When Tm2CdS4 (Fd-3m) is calculated with GW (G₀W₀@r²SCAN) (remark: 4f levels left out), the calculated E_gap is 2.79 eV. In the lab, Tm2CdS4 (Fd-3m) shows an optical gap of 2.4 eV (spinel, approximate, optical absorption).
When Ti3VGa2 (Cmmm) is calculated with DFT-r2SCAN, the Js is 0.079 T and the electron spin polarisation at εF is -40 %.
We ran DFT-r2SCAN on Ag2MgCr2O8 (Amm2) and found that its average electron effective mass is 2.90 mₑ.
We ran DFT-HSE06 on Ca2BiI (R-3m) and found that its calculated minimum direct energy gap is 1.694 eV and its orientationally averaged effective hole mass (harmonic average) is 0.379 mₑ.
When Nb4ZnC3 (P6_3/mmc) is calculated with DFT-r2SCAN, the EFG tensor eigenvalue Vzz for Zn is -6.51 ×10²¹ V/m², the EFG asymmetry parameter η at the Zn site is 0.00, the unsigned quadrupole coupling constant (QCC) of Zn is 19.2 MHz and the highest pure quadrupole resonance frequency of zinc is 5.77 MHz.
When Ta5RhIr4 (P4/mmm) is calculated with DFT-r2SCAN, the ε2^inter(0.5 eV) is 38, the ε2^inter(0.75 eV) is 18, the ε2^inter(1 eV) is 11, the ε2^inter(1.25 eV) is 6.8, the ε2^inter(1.5 eV) is 7.6 and the ε2^inter(2 eV) is 15.
We ran r²SCAN+rVV10 on C12H15ClN4O8 (P-1) and found that its Bader volume averaged over C sites is 8.3 Å3, its Bader volume averaged over H sites is 5.2 Å3, its Bader volume averaged over O sites is 15.2 Å3, its Bader volume averaged over N sites is 7.4 Å3 and its Bader volume averaged over Cl sites is 28.4 Å3.
We ran r²SCAN+U on Rb2FeIF6 (I4/mmm) and found that its T_MFA is 31 K, its asymptotic Curie temperature is -33 K and its magnon bandwidth W is 3.3 meV.